Q: What does r²SCAN+U give for KV2SiO6 (Cc)?
A: The unit cell volume (40 atoms) is 491.2 Å³.

Task: estimate the revPBE result for WHfLi2O6 (No. 83).
Answer: cell volume (10 atoms) 119.6 Å³